Simulation summary

compound & symmetry & method & result \\
\hline
Ga$_{3}$AlN$_{2}$P$_{2}$ & P3m1 & TPSS & unit cell volume 124.5 Å³; number of atoms in the cell 8 \\
Ta$_{3}$Te$_{5}$ & P2$_{1}$/m & r2SCAN+rVV10 & unit cell volume (Z = 2) 463.5 Å³ \\
Heusler Rh$_{2}$CuSn & Fm$\bar{3}$m & GGA-PBEsol & unit cell volume (Z = 4) 230.1 Å³ \\
C & R$\bar{3}$m & DFT-LDA & unit cell volume (hexagonal axes) 107.6 Å³; number of atoms in the cell 12; volume per atom 8.966 Å³ \\